Task: estimate the mBEEF result for rhombohedral Be3Zn2S3Se2 (R3m).
Answer: conventional cell volume (hexagonal axes) 531.5 Å³ and number of formula units Z 3

Task: estimate the r2SCAN meta-GGA result for hexagonal PdAu3 (P63/mmc).
Answer: conventional cell volume 134.8 Å³, number of formula units Z 2 and volume per atom 16.86 Å³

Q: What does r2SCAN+rVV10 give for K12Cd5BeTe11 (P1)?
A: The unit cell volume (Z = 1) is 1081 Å³ and the volume per atom is 37.26 Å³.

Q: What does r2SCAN meta-GGA give for tetragonal RbKHgO2 (I4mm)?
A: The volume of the unit cell (10 atoms) is 229.0 Å³.